Q: What does optB88-vdW give for K₃Cr₂P₃S₁₂ (P2₁/c) (remark: it relaxed far from the starting structure)?
A: The spin moment of Cr is 2.64 μB.

Q: What does vdW-DF3-opt2 give for CaTi2O4-type magnesium chromite?
A: The spin moment of Cr is 2.23 μB.
Measurements on MgCr2O4 (phase not stated) find an ordered moment of 2.63 μB (for Cr, 4.2 K).